Calculations on orthorhombic InSr$_{11}$P$_{9}$ [No. 45] with r2SCAN+rVV10 yield an E$_{form}$ of -1.27 eV atom⁻¹.

With BEEF-vdW, with its ensemble's spread, we obtain for PbCl2-type SnCl$_{2}$ an E$_{form}$ of -1.18 eV atom⁻¹. Measurements on it find a formation enthalpy of -325.1 kJ/mol (298 K).

With r2SCAN+D3(BJ), we obtain for rhombohedral Sn$_{3}$ZrSe$_{8}$ [No. 166] an E$_{form}$ of -0.67 eV atom⁻¹.

Calculations on CaSn [I4/mmm] with r²SCAN yield an E$_{form}$ of -0.71 eV atom⁻¹. When CaSn (Cmcm) is measured, the formation enthalpy is -38 kcal/mol (298 K).